Simulation summary

At the PBEsol level, Ga2AsN (Pmc21, #26) shows a cell volume V (Z = 2) of 130.5 Å³ and a volume per atom of 16.31 Å³.

According to PBEsol, ZnCd2S3 (Cmc21) has a unit-cell volume of 544.8 Å³ and a number of atoms in the cell of 24.

At the r2SCAN level, alpha-cristobalite-type BeF2 shows a cell volume V (12 atoms) of 139.8 Å³ and a volume per atom of 11.65 Å³.

According to SevenNet-0 (machine-learned potential), TlNaSeTe (I212121, #24) (remark: doubtful: it relaxed to a cell whose proportions differ from the given one's by over 8%) has a cell volume V (16 atoms) of 605.8 Å³ and a volume per atom of 37.86 Å³.

According to PBE, Ti2ScKO6 (Amm2, #38) has a unit-cell volume (Z = 2) of 246.3 Å³.

At the r2SCAN level, NiScLiSi (F-43m, #216) shows a conventional cell volume of 209.4 Å³ and a number of formula units Z of 4.

According to r2SCAN+U, MgMn2MoO6 (R3) has a unit cell volume (hexagonal axes, Z = 3) of 332.1 Å³.

At the PBE level, Pt2TiSc (Fm-3m, #225) shows a unit cell volume (Z = 4) of 272.3 Å³.

At the r2SCAN level, Cd4MgTe5 (R3m, #160) shows a conventional cell volume (hexagonal axes) of 1049 Å³ and a number of formula units Z of 3.

At the PET-OMAD-S (machine-learned potential) level, InCdPdPt (Pmmm, #47) shows a unit-cell volume of 67.51 Å³ and a number of atoms in the cell of 4.

According to GFN1-xTB (tight binding), bronze-phase TiO2 has a volume of the conventional unit cell (Z = 8) of 253.8 Å³ and a volume per atom of 10.57 Å³.

At the r2SCAN level, Co2MnMg (R-3m, #166) (remark: doubtful) shows a conventional cell volume (hexagonal axes) of 153.1 Å³ and a number of atoms in the cell of 12.